r2SCAN run on La4Sn2Bi in I-42d finished: average Bader volume of La = 26.6 Å3, average Bader volume of Sn = 44.2 Å3, average Bader volume of Bi = 44.9 Å3